Calculated properties

Within r2SCAN+SOC, La2NiZn (R3m) is found to have a unit-cell volume (hexagonal axes) of 310.0 Å³, a number of formula units Z of 3 and a volume per atom of 25.83 Å³. NbCo2Cu (Immm) was studied in PBEsol, where its cell volume V equals 96.22 Å³ and its number of atoms in the cell equals 8.